We ran PBEsol on D019 Ti3In (space group P63/mmc) and found that its conventional cell volume (Z = 2) is 139.6 Å³. We ran PET-OMAD-S (machine-learned potential) on In2Ga2P3Sb (space group Amm2) and found that its cell volume V is 395.4 Å³ and its number of atoms in the cell is 16.